Calculated properties

Compound; Symmetry; Theory; Instantaneous local moment √⟨m_z²⟩ from DMFT for the frontier bands [μ_B]
tetragonal Nb2SrRbO6; P4/mmm; r2SCAN+DMFT on the frontier bands at 600 K; 0.70